First-principles data

DFT (r2SCAN) run on rhombohedral Pt3Sn4 (R-3m) finished: conventional cell volume (hexagonal axes) = 446.5 Å³, number of atoms in the cell = 21
PET-OMat-S (machine-learned potential) run on cubic AuNiPtZn (F-43m) finished: unit cell volume (16 atoms) = 231.1 Å³, volume per atom = 14.44 Å³
DFT (r2SCAN) run on KSnSeS2 (P1) finished: cell volume V (Z = 2) = 294.8 Å³
BEEF-vdW run on rock-salt ScN (Fm-3m) finished: unit cell volume = 92.16 Å³, number of atoms in the cell = 8, volume per atom = 11.52 Å³
DFT (r2SCAN) run on NdScSn (I4/mmm) finished: cell volume V (12 atoms) = 339.6 Å³
r²SCAN+D4 run on Rb2Na2ThO4 (C2/m) finished: cell volume V = 349.0 Å³, number of atoms in the cell = 18
r²SCAN+rVV10 run on C14H17N5OS2Zn (P-1) finished: unit cell volume (80 atoms) = 823.2 Å³
DFT (PBEsol) run on rhombohedral Ba3Ge2C6H3 (R3m) finished: unit cell volume (hexagonal axes) = 664.9 Å³, number of atoms in the cell = 42